Formula & Symmetry & System & Theory & Result \\
\hline
tetragonal RbNaO & P4/nmm, #129 & (100) face, half a plane of RbNaO termination above RbNaO & r²SCAN & outward shift δz of outer Rb atoms with respect to mid-slab 0.04 Å; outward shift δz of outer O atoms with respect to mid-slab -0.12 Å; outward shift δz of outer Na atoms with respect to mid-slab 0.45 Å \\
Cmcm TiSi2(010) on Pnma Cs2S(100) & - & - & r2SCAN+rVV10 & closest atomic contact across the interface 3.78 Å; potential step due to the interface dipole 1.76 eV \\
YZn2Ge & P4/mmm & +2.4% biaxial strain in the (001) plane, other dimensions held & r2SCAN+rVV10 & average DOS within approximately ±0.2 eV of the Fermi level 0.280 states/eV per atom; avg. Fermi velocity v$_{F}$ 9.516 10⁵ m/s \\
tetragonal ordered Hf$_{2}$In$_{2.5}$Al$_{0.5}$ & P4/m, #83 & - & r²SCAN & K$_{0}$ 102 GPa \\